First-principles data

With DFT (r2SCAN), we obtain for MnAg4 [P-3m1, no. 164] a unit cell volume (Z = 1) of 85.15 Å³.
Calculations on CsKRhF6 [P3m1, no. 156] with DFT-PBEsol yield a unit cell volume (9 atoms) of 156.1 Å³.